PBE run on La2NiZnSb4 in P-4m2 finished: volume of the unit cell = 203.3 Å³, number of atoms in the cell = 8
PBEsol run on cobalt aluminum silicide Co2AlSi in P2_1 finished: unit cell volume (8 atoms) = 89.17 Å³, volume per atom = 11.15 Å³